First-principles data

We ran r²SCAN on IrKRb2H6 [Fm-3m] and found that its electron effective mass is 0.63 m_0.
When PbGa2MgAs4 [I-42m] is calculated with r²SCAN+rVV10, the highest principal lattice thermal conductivity (LTC) at room temperature from an r2SCAN phonon BTE calculation is 10.67 W/(m·K).
We ran r²SCAN on Mg2OTe [P4/nmm] and found that its enthalpy of formation is -1.87 eV per atom.
When SnHg2SiP4 [I-4] is calculated with HSE, the calculated band gap is 1.17 eV.